First-principles data

| Compound | Space group | System | measured | Functional | Remark | Result |
|---|---|---|---|---|---|---|
| Cu2FeAlO4 | #164 | - | - | GGA-PBEsol | - | density of states within about 0.2 eV of the Fermi level 0.445 states/eV per atom; spin polarisation near the Fermi level -99.96 %; largest spin moment on one atom 0.945 μB |
| Pt3Ni2In | #123 | lattice parameters set to Pt3Ni2Au values | - | r²SCAN | - | density of states within about 0.2 eV of the Fermi level 0.800 states/eV per atom; spin polarisation near the Fermi level -59.68 %; largest spin moment on one atom 0.953 μB |
| Ca2Ag3 | #164 | - | - | r²SCAN | - | density of states within about 0.2 eV of the Fermi level 0.489 states/eV per atom; Drude plasma energy (mean over directions) 4.660 eV; Drude plasma energy (in the basal plane) 4.722 eV; Drude plasma energy (along c) 4.533 eV; resistivity times mean free path, ρλ (mean over directions) 16.04 10⁻¹⁶ Ω m²; resistivity times mean free path, ρλ (in the basal plane) 16.23 10⁻¹⁶ Ω m² |
| HfZrVS6 | R3 | - | - | SCAN+rVV10 | - | density of states within about 0.2 eV of the Fermi level 0.498 states/eV per atom; spin polarisation near the Fermi level 97.25 %; largest spin moment on one atom 1.206 μB |
| UIrGa5 | P4/mmm | +1% uniaxial strain along [100] | - | r²SCAN+SOC | - | density of states within about 0.2 eV of the Fermi level 0.541 states/eV per atom |
| Nb3Au2 | #139 | - | - | HISS+SOC | - | density of states within about 0.2 eV of the Fermi level 0.518 states/eV per atom |
| UAs | #225 | - | ordered moment 2.25 μB (for U, low-temperature ordered state) | rVV10 | - | density of states within about 0.2 eV of the Fermi level 2.331 states/eV per atom; mean Fermi velocity 1.420 10⁵ m/s; spin polarisation near the Fermi level 66.05 %; largest spin moment on one atom 1.913 μB |
| SrAsF | #63 | - | - | LDA | doubtful: the k-mesh, or the interpolation on it, may be too coarse | density of states within about 0.2 eV of the Fermi level 0.138 states/eV per atom |
| Sc2SeTe | #194 | - | - | GGA-PBEsol | - | density of states within about 0.2 eV of the Fermi level 0.572 states/eV per atom; shear modulus (Hill average) 44.56 GPa; Young's modulus (Hill average) 112.4 GPa; elastic constant C11 118.0 GPa; elastic constant C12 43.17 GPa; elastic constant C13 66.07 GPa |
| Ti4Nb2Mo | - | thin (001)-oriented layer, thickness ≈ 12 Å, indexed as {11-20} in the underlying hexagonal cell, Cr substituted for the outermost Nb | - | r²SCAN | - | density of states within about 0.2 eV of the Fermi level 1.341 states/eV per atom |
| SnCdS2 | #47 | - | - | rev-vdW-DF2 | - | density of states within about 0.2 eV of the Fermi level 0.176 states/eV per atom; mean Fermi velocity 7.417 10⁵ m/s |
| In2Ga2STe5 | Cm | +4.5% biaxial strain in the (100) plane, other dimensions held | - | GGA-PBEsol | - | density of states within about 0.2 eV of the Fermi level 0.075 states/eV per atom; energy relative to the unstrained cell 22.35 meV/atom; mean in-plane stress, positive in tension 2.306 GPa |
| WNb | #131 | lattice parameters set to WMo values | - | HSE | - | density of states within about 0.2 eV of the Fermi level 0.739 states/eV per atom |
| TiAuSi2 | P4/mmm | on the lattice of TiAuAl2 | - | vdW-DF3-opt1 | - | density of states within about 0.2 eV of the Fermi level 0.587 states/eV per atom; mean Fermi velocity 4.374 10⁵ m/s |
| TaPt2Cu | #47 | - | - | OFR2 | - | density of states within about 0.2 eV of the Fermi level 0.454 states/eV per atom; mean Fermi velocity 6.045 10⁵ m/s |
| HfTa2Nb2C5 | #12 | - | - | GGA-PBEsol | - | density of states within about 0.2 eV of the Fermi level 0.310 states/eV per atom; shear modulus (Hill average) 223.4 GPa; Young's modulus (Hill average) 542.4 GPa; Poisson's ratio (Hill average) 0.214; longitudinal speed of sound in a polycrystal 7.254 km/s; transverse speed of sound in a polycrystal 4.375 km/s |